tetragonal MnFeNi (I4mm, No. 107)
functional: PBEsol
remark: doubtful
total magnetic moment per formula unit: 0.47 μB

cristobalite-type boron arsenate (I-4, No. 82)
functional: r2SCAN
net magnetic moment: 0.00 μB per formula unit